First-principles data

DFT-r2SCAN run on Ho₃GaS₆ (space group Cmc2₁), temperature: 300 K finished: intragranular κ_lat along the a axis (grain size 100 nm) = 2.0 W/(m K), b-axis κph within one 100 nm crystallite = 1.6 W/(m K), κL along c in a single 100 nm grain = 2.1 W/(m K)
DFT-r2SCAN run on GaAlTeO6 (space group P42nm), at 300 K finished: intragranular κ_lat along the a axis (grain size 100 nm) = 12 W/(m K), b-axis κph within one 100 nm crystallite = 12 W/(m K), κL along c in a single 100 nm grain = 12 W/(m K)
DFT-r2SCAN run on CuAlSnS₄ (space group Imma), temperature: 600 K finished: intragranular κ_lat along the a axis (grain size 100 nm) = 2.1 W/(m K), b-axis κph within one 100 nm crystallite = 2.0 W/(m K), κL along c in a single 100 nm grain = 1.8 W/(m K)
r²SCAN+rVV10 run on PSe (space group C2/m), temperature: 300 K finished: intragranular κ_lat along the a axis (grain size 100 nm) = 0.62 W/(m K), b-axis κph within one 100 nm crystallite = 10 W/(m K), κL along c in a single 100 nm grain = 0.87 W/(m K)
DFT-r2SCAN run on Li₂Sn(OH)₆ (space group P2₁/c), temperature: 300 K finished: intragranular κ_lat along the a axis (grain size 100 nm) = 4.2 W/(m K), b-axis κph within one 100 nm crystallite = 3.1 W/(m K), κL along c in a single 100 nm grain = 3.1 W/(m K)
DFT-r2SCAN run on FePt₂O₆ (space group P-31m), temperature: 300 K (remark: metallic, and in good metals electrons carry most of the heat; the lattice part leaves out scattering by electrons, so may be too high) finished: intragranular κ_lat along the a axis (grain size 100 nm) = 8.5 W/(m K), b-axis κph within one 100 nm crystallite = 8.5 W/(m K), κL along c in a single 100 nm grain = 4.5 W/(m K)
r²SCAN+rVV10 run on Ho(OH)2Cl (space group P21/m), at 300 K finished: intragranular κ_lat along the a axis (grain size 100 nm) = 3.5 W/(m K), b-axis κph within one 100 nm crystallite = 6.0 W/(m K)
DFT-r2SCAN run on Hf₂ZrN₄ (space group Cmcm), temperature: 300 K finished: intragranular κ_lat along the a axis (grain size 100 nm) = 16 W/(m K), b-axis κph within one 100 nm crystallite = 5.8 W/(m K), κL along c in a single 100 nm grain = 5.6 W/(m K)